Calculated properties

* CsRb₂Br₃ [P-3m1]: r2SCAN ρ_calc 3.43 g/cm3, decomposition energy (negative if stable) 5 meV/atom, energy of cohesion 3.02 eV/atom
* NaBiNi₂O₆ [P312]: r²SCAN+U highest magnetic moment on any atom 1.68 μB, μ_0M_s 0.00 T, energy gain of the FM state over the most stable alternative spin configuration -1 meV per magnetic atom
* Na₃Li₂ReO₆ [C2/m]: r2SCAN volume 10.4 Å3/atom
* BiSbSe₂I₂ [Pmn2₁], -2.25% biaxial strain in the (010) plane: PBE+D3(BJ) unit-cell parameter a 4.058 Å, unit cell dimension b 8.773 Å, unit-cell edge length c 10.25 Å, ρ_calc 6.756 g/cm3, average nearest-neighbour interatomic distance 2.868 Å, shortest Sb nearest-neighbour distance 2.644 Å
* Tl₄Cu₂Fe₄O₉ [P-1]: r²SCAN+rVV10 ρ_calc 7.13 g/cm3, decomposition energy (negative if stable) 10 meV/atom, energy of cohesion 4.52 eV/atom
* CaTiO2 [P-6m2]: r2SCAN formation enthalpy -2.83 eV/atom
* MgWO₄ (magnesium tungstate) [C2/m]: r2SCAN ρ_calc 5.94 g/cm3, decomposition energy (negative if stable) 37 meV/atom, energy of cohesion 6.12 eV/atom [experiment: MgWO4 (P2/c): density 6.89 g/cm³]
* Li₂ZnGe [F-43m]: HSE06 theoretical Eg (direct) 1.32 eV